Within AM05, ordered NiMoSi₁.₅Ge₀.₅ in P4mm, tetragonal is found to have a volume of 13 A^3/atom. Within HSE06, ordered InP₀.₈Sb₀.₂ in Cm, monoclinic is found to have a volume of 27 A^3/atom.